First-principles data

Calculations on P in place of Ge at the interface of TiGe2(010) on Ge(001) (1.24×10¹⁴ per cm²) with DFT-HSE06 (remark: an idealized interface; the same calculation in r2SCAN failed its lab check) yield a ΔφBn, doped minus clean interface of -0.02 eV.
Calculations on Ba3In2Sn9 (space group Immm) with DFT-r2SCAN yield a DOS at EF with SOC of 0.38 per eV per atom.
With r2SCAN+SOC, we obtain for CoLa2N3 (space group Immm, No. 71) a Co orbital moment for magnetization along the c axis of 0.065 μB and a m_orb(Co) for M ∥ b of 0.071 μB.
With MACE-MPA-0 (machine-learned potential), we obtain for Cd3ZnO4 (space group I4/mmm) a V/N of 12.8 A^3/atom.
Calculations on CuNaO8S2 (space group C2/m, No. 12) with DFT-r2SCAN yield an average Na Bader charge of 0.92 e, an average Cu Bader charge of 1.58 e, an average S Bader charge of 4.08 e and an average O Bader charge of -1.33 e.
Calculations on BaGdP2Pd2 (space group P6_3/mmc, No. 194) with DFT-r2SCAN yield a V/N of 21.8 A^3/atom.
Calculations on Cu2Se4SiSr (space group I222, No. 23) with HSE06+SOC yield an intrinsic Seebeck coefficient along the a axis at 600 K of -279 μV/K, an intrinsic Seebeck coefficient along the a axis at 900 K of -192 μV/K, a b-axis Seebeck coefficient αb (undoped, T = 600 K) of 346 μV/K, a b-axis Seebeck coefficient αb (undoped, T = 900 K) of 245 μV/K, a Seebeck coefficient Sc of the undoped material at 600 K of -267 μV/K and a Seebeck coefficient Sc of the undoped material at 900 K of -196 μV/K.
Calculations on electrons in Y3InO6 (space group Cmc21) with HSE06+SOC yield a (S²σ/τ)_max at T = 300 K of 2.8 ×10¹⁰ W/(m K² s), a (S²σ/τ)_max at T = 600 K of 7.7 ×10¹⁰ W/(m K² s) and a (S²σ/τ)_max at T = 900 K of 13 ×10¹⁰ W/(m K² s).
Calculations on Ag3O4P (space group R3c, No. 161) with DFT-HSE06 yield a calculated Eg of 2.04 eV.
With DFT-r2SCAN, we obtain for Al3Au2Hf3Rh (space group P-62m, No. 189) a 3p-projected electron count per Al site in the occupied bands of 2.5 and a centroid of the occupied Al 3p PDOS (EF = 0) of -3.29 eV.
With HSE12, we obtain for an I-on-Te substitution (ITe) in Nb5Te4 (space group I4/m, No. 87) (substituted fraction x = 1/12) (remark: doubtful: the average over energy may be far from the value at the Fermi level itself, and can even change the other way) a density of states N(E) averaged over approximately EF ± 0.4 eV of 0.215 states/eV per atom.
With r2SCAN+rVV10, we obtain for CaMn8S16 (space group P-3m1, No. 164) an rms thermal displacement of Ca atoms parallel to c at 298 K of 0.089 angstrom, a root mean square atomic displacement (Ca, ⊥ c, 298 K) of 0.120 angstrom, an rms thermal displacement of Mn atoms parallel to c at 298 K of 0.103 angstrom, a root mean square atomic displacement (Mn, ⊥ c, 298 K) of 0.078 angstrom, an rms thermal displacement of S atoms parallel to c at 298 K of 0.103 angstrom and a root mean square atomic displacement (S, ⊥ c, 298 K) of 0.090 angstrom.
Calculations on Ge2HfO8Ti (space group I-4, No. 82) ((001) biaxial strain, ε = -0.8%) with DFT-PBEsol yield a calculated Eg of 2.72 eV.
With r2SCAN+rVV10, we obtain for TeO3 (space group C2/m) an elastic constant C46 of -3.5 GPa.
Calculations on Li6Co2OF11 (space group P1) with r2SCAN+U yield a total magnetic moment per atom of 0.05 μB per atom.
Calculations on SnHg5SeTe5 (space group Pm) with DFT-r2SCAN yield an average nearest-neighbor distance at the 6-coordinate Hg site of 3.094 angstrom.
Calculations on electrons in AgBS2 (space group I-42d, No. 122) with HSE06+SOC yield a highest power factor normalised by the relaxation time at 600 K with a Seebeck coefficient of magnitude no less than 100 microvolts per K of 6.9 ×10¹⁰ W/(m K² s) and a highest power factor normalised by the relaxation time at 900 K with a Seebeck coefficient of magnitude no less than 100 microvolts per K of 14 ×10¹⁰ W/(m K² s).
With DFT-HSE06, we obtain for the Al 2p3/2 core level of Al2Ge2O7 (space group C2/c, No. 15) a BE relative to the VBM of 71.10 eV.
Calculations on AgInLaPd (space group R3m, No. 160) with DFT-r2SCAN yield a hyperbolic spectral bandwidth Δ(ħω) of 0.00 eV and an average interband dielectric loss factor ε″ over the 800–2500 nm band of 33.
Calculations on the (01-12) surface of InGaO2 (space group R-3m) (ending in O over InGa) with DFT-r2SCAN yield a vacuum work function of 5.02 eV.
Calculations on interstitial S (S_i) in PSSe3Y (space group P-1, No. 2) with r2SCAN+rVV10 with HSE06 band edges (remark: further charges may be stable) yield an emission bandwidth at 300 K for electron capture by a center of charge +2 of 0.45 eV.
Calculations on YTeCl (space group P4/nmm) with DFT-HSE06 yield a calculated Eg^dir of 1.254 eV.
With rSCAN, we obtain for Co2FeGa (space group Fm-3m, No. 225) ((001) biaxial strain, ε = +1.6%) a density of states N(E) averaged over approximately EF ± 0.2 eV of 0.430 states/eV per atom, an average band velocity magnitude at EF of 4.626 10⁵ m/s, a spin polarization near EF of -14.32 % and a largest atomic spin magnetic moment of 2.930 μB.
Calculations on CuSc (001) (space group Pnma, No. 62) with DFT-r2SCAN yield an E_surf of 1.48 J/m2.